Calculated properties

At the r²SCAN+rVV10 level, ZnNa2H2Te (Cmc2_1, No. 36) shows a net moment of 0.00 μB/formula unit. At the r2SCAN level, Nb2Ba4O9 (P-3c1, No. 165) shows a magnetic moment per formula unit of 0.00 μB. At the r²SCAN+SOC level, Tl3Sm (Pm-3m, No. 221) (remark: other calculations of this phase find no net moment) shows a net magnetic moment per formula unit of 5.99 μB. At the PBE level, Ni5Zr3Ca2Sb5 (I-4m2, No. 119) shows a total magnetic moment of 0.00 μB per formula unit. At the r2SCAN level, Pb3Sr (Pm-3m, No. 221) shows a magnetic moment per formula unit of 0.00 μB. At the r2SCAN level, Bi7Y8Te9 (P-4m2, No. 115) shows a magnetic moment per formula unit of 0.00 μB. According to r2SCAN, Pd8MgSb2 (Immm, No. 71) has a net moment of 0.00 μB per formula unit. According to r²SCAN+rVV10, W2Te2SeS (P2_1/c, No. 14) has a total magnetic moment of 0.00 μB per formula unit. At the r2SCAN level, CoNi9Ga2 (P4/mmm) shows a net magnetic moment of 6.39 μB per formula unit. At the r2SCAN level, Pd5Tl2Te2Se4 (C2/m, No. 12) shows a magnetic moment of 0.00 μB/formula unit. According to r2SCAN, Mo5TaHTe6Se2 (P3_1, No. 144) has a magnetic moment of 0.00 μB per formula unit. At the PBE+U level, CoGdB4 (Pbam, No. 55) (remark: other calculations of this phase find no net moment) shows a total magnetic moment of 6.97 μB/formula unit. At the r²SCAN+rVV10 level, Cs2S (P-3m1) shows a total magnetic moment of 0.00 μB per formula unit. According to PBEsol, Al2Co (P-3m1, No. 164) has a total spin moment of 0.47 μB per formula unit. According to r2SCAN, Co5MnCr2 (I4/mmm, No. 139) has a total spin moment per formula unit of 0.00 μB. At the r²SCAN+rVV10 level, Ruddlesden–Popper SnCs2I2Cl2 (I4/mmm, No. 139) shows a total magnetic moment per formula unit of 0.00 μB.